DFT results

cubic BP(110) on top of cubic GaN(110) by r2SCAN+rVV10 with dielectric-dependent hybrid r2SCAN band edges (remark: this method missed its lab check) -> CBO (BP − GaN) 0.83 eV
rhombohedral Sb2TeSe2(0001) on top of cubic SrO(100) by r2SCAN+rVV10 with HSE06 band edges -> CBO (Sb2TeSe2 − SrO) -3.97 eV
cubic Ca3BiN(110) on top of layered LiNbO2(0001) by r2SCAN+rVV10 with HSE06 band edges -> CBO (Ca3BiN − LiNbO2) -0.747 eV
F-43m AlP(110) on I-42d CuGaSe2(110) by r2SCAN+rVV10 with HSE06 band edges (remark: this method missed its lab check) -> CBO (AlP − CuGaSe2) 0.16 eV